| Formula | Space group | Method | Calculated direct band gap [eV] | Calculated band gap with SOC [eV] |
|---|---|---|---|---|
| β-Sr2SiO4 | P21/c | HSE | 6.37 | 6.34 |